We ran r²SCAN+rVV10 on triclinic Mg2ScCl6 in No. 2 and found that its in-plane electron mass is 6.0 m0, its electron effective mass m_n* (density of states) is 7.8 m0, its conduction-band effective DOS at room temperature is 5.5e+20 cm⁻³, its energy separation to the next conduction band of the same spin is 0.11 eV, its separation between E_c↑ and E_c↓ is 0.11 eV and its hole effective mass is 9.6 m0. When triclinic GeAsP in No. 1 is calculated with r²SCAN+rVV10, the in-plane electron mass is 0.30 m0, the electron effective mass m_n* (density of states) is 0.39 m0, the conduction-band effective DOS at room temperature is 6.2e+18 cm⁻³, the energy difference between the first and second conduction bands is 1.45 eV, the hole effective mass is 0.51 m0 and the in-plane hole effective mass is 0.82 m0. When monoclinic NpSe2I2 in No. 12 is calculated with r²SCAN+rVV10, the in-plane electron mass is 12 m0, the electron effective mass m_n* (density of states) is 8.6 m0, the conduction-band effective DOS at room temperature is 6.3e+20 cm⁻³, the energy separation to the next conduction band of the same spin is 0.00 eV, the hole effective mass is 3.9 m0 and the in-plane hole effective mass is 3.5 m0. We ran r²SCAN+rVV10 on triclinic LiTc2Br8 in No. 1 and found that its in-plane electron mass is 5.5 m0, its electron effective mass m_n* (density of states) is 4.3 m0, its conduction-band effective DOS at room temperature is 2.2e+20 cm⁻³, its energy separation to the next conduction band of the same spin is 0.10 eV, its hole effective mass is 15 m0 and its in-plane hole effective mass is 11 m0. We ran r²SCAN+rVV10 on monoclinic InUBr6 in No. 12 and found that its in-plane electron mass is 3.5 m0, its electron effective mass m_n* (density of states) is 7.3 m0, its conduction-band effective DOS at room temperature is 4.9e+20 cm⁻³, its energy separation to the next conduction band of the same spin is 0.03 eV, its hole effective mass is 1.5 m0 and its in-plane hole effective mass is 1.0 m0. When C12H36AgBiI12N4 in P-1 is calculated with r²SCAN+rVV10, the in-plane electron mass is 1.2 m0, the electron effective mass m_n* (density of states) is 3.2 m0, the conduction-band effective DOS at room temperature is 1.5e+20 cm⁻³, the energy difference between the first and second conduction bands is 0.01 eV, the hole effective mass is 0.76 m0 and the in-plane hole effective mass is 0.51 m0. We ran r²SCAN+U+rVV10 on monoclinic Mg5VCl12 in No. 12 and found that its in-plane electron mass is 36 m0, its electron effective mass m_n* (density of states) is 19 m0, its conduction-band effective DOS at room temperature is 2e+21 cm⁻³, its energy separation to the next conduction band of the same spin is 0.00 eV, its hole effective mass is 26 m0 and its in-plane hole effective mass is 17 m0. When USnF6 in P2/c is calculated with r²SCAN+rVV10, the in-plane electron mass is 24 m0, the electron effective mass m_n* (density of states) is 20 m0, the conduction-band effective DOS at room temperature is 2.3e+21 cm⁻³, the energy separation to the next conduction band of the same spin is 0.00 eV, the separation between E_c↑ and E_c↓ is 0.93 eV and the hole effective mass is 18 m0. When triclinic V6O5F19 in No. 1 is calculated with r²SCAN+U+rVV10, the in-plane electron mass is 6.2 m0, the electron effective mass m_n* (density of states) is 11 m0, the conduction-band effective DOS at room temperature is 9e+20 cm⁻³, the energy separation to the next conduction band of the same spin is 0.02 eV, the hole effective mass is 14 m0 and the in-plane hole effective mass is 9.0 m0. We ran r²SCAN+rVV10 on monoclinic PbIBr2 in No. 12 and found that its in-plane electron mass is 3.7 m0, its electron effective mass m_n* (density of states) is 8.3 m0, its conduction-band effective DOS at room temperature is 6e+20 cm⁻³, its energy difference between the first and second conduction bands is 1.21 eV, its hole effective mass is 2.1 m0 and its in-plane hole effective mass is 1.4 m0. We ran r²SCAN+rVV10 on monoclinic Cu2Cd3Br8 in No. 12 and found that its in-plane electron mass is 0.26 m0, its electron effective mass m_n* (density of states) is 0.27 m0, its conduction-band effective DOS at room temperature is 3.5e+18 cm⁻³, its energy difference between the first and second conduction bands is 0.72 eV, its hole effective mass is 3.0 m0 and its in-plane hole effective mass is 2.1 m0. When monoclinic BiNiIn2S6 in No. 11 is calculated with r²SCAN+rVV10, the in-plane electron mass is 0.77 m0, the electron effective mass m_n* (density of states) is 3.1 m0, the conduction-band effective DOS at room temperature is 1.4e+20 cm⁻³, the energy separation to the next conduction band of the same spin is 0.01 eV, the hole effective mass is 1.8 m0 and the in-plane hole effective mass is 1.4 m0. When orthorhombic Fe3Sb2O4Br4 in No. 64 is calculated with r²SCAN+U+rVV10, the in-plane electron mass is 0.81 m0, the electron effective mass m_n* (density of states) is 2.4 m0, the conduction-band effective DOS at room temperature is 9.2e+19 cm⁻³, the energy separation to the next conduction band of the same spin is 0.05 eV, the hole effective mass is 42 m0 and the in-plane hole effective mass is 36 m0. We ran r²SCAN+rVV10 on monoclinic NpSe2S in No. 11 and found that its in-plane electron mass is 5.9 m0, its electron effective mass m_n* (density of states) is 10 m0, its conduction-band effective DOS at room temperature is 8.2e+20 cm⁻³, its energy separation to the next conduction band of the same spin is 0.00 eV, its hole effective mass is 0.38 m0 and its in-plane hole effective mass is 0.26 m0. We ran r²SCAN+rVV10 on triclinic Al2P4S13 in No. 2 and found that its in-plane electron mass is 2.8 m0, its electron effective mass m_n* (density of states) is 6.0 m0, its conduction-band effective DOS at room temperature is 3.7e+20 cm⁻³, its energy difference between the first and second conduction bands is 0.00 eV, its hole effective mass is 2.8 m0 and its in-plane hole effective mass is 2.0 m0. We ran r²SCAN+rVV10 on monoclinic ZrSnF6 in No. 13 and found that its in-plane electron mass is 1.0 m0, its electron effective mass m_n* (density of states) is 2.2 m0, its conduction-band effective DOS at room temperature is 8.2e+19 cm⁻³, its energy difference between the first and second conduction bands is 0.19 eV, its hole effective mass is 1.6 m0 and its in-plane hole effective mass is 1.4 m0. When triclinic Ge2MoF8 in No. 2 is calculated with r²SCAN+U+rVV10, the in-plane electron mass is 9.0 m0, the electron effective mass m_n* (density of states) is 4.4 m0, the conduction-band effective DOS at room temperature is 2.4e+20 cm⁻³, the energy separation to the next conduction band of the same spin is 2.03 eV, the separation between E_c↑ and E_c↓ is 1.06 eV and the hole effective mass is 5.3 m0. When GeO2N in Pm is calculated with r²SCAN+rVV10, the in-plane electron mass is 0.49 m0, the electron effective mass m_n* (density of states) is 1.6 m0, the conduction-band effective DOS at room temperature is 5.2e+19 cm⁻³, the energy difference between the first and second conduction bands is 1.39 eV, the hole effective mass is 2.9 m0 and the in-plane hole effective mass is 1.9 m0. When CmPSe4 in P-1 is calculated with r²SCAN+rVV10, the in-plane electron mass is 0.64 m0, the electron effective mass m_n* (density of states) is 1.4 m0, the conduction-band effective DOS at room temperature is 4e+19 cm⁻³, the energy separation to the next conduction band of the same spin is 0.35 eV, the hole effective mass is 1.8 m0 and the in-plane hole effective mass is 1.8 m0.